DFT results

Within r2SCAN with HSE06 band edges, Ge at the Si position in β-iron disilicide (16g site at (0.13, 0.23, 0.45), under growth conditions most favorable to the defect) (remark: further charges may be stable) is found to have a defect formation energy at mid-gap of 0.56 eV.
P at the S position in CdI2-type hafnium(IV) sulfide (growth conditions most conducive to defect formation) was studied in r2SCAN+rVV10 with HSE06 band edges, where its defect formation energy at mid-gap equals 1.56 eV.
Cl on Se's site in Ga2TeSe4 (I4/m) (in the growth that favours it most) was studied in r2SCAN+rVV10 with HSE06 band edges (remark: further charges may be stable), where its defect formation energy at mid-gap equals 1.14 eV.
Within r2SCAN with HSE06 band edges, interstitial H in TbTaO4 (C2/c) (in the growth that favours it most) is found to have a defect formation energy at mid-gap of 0.86 eV.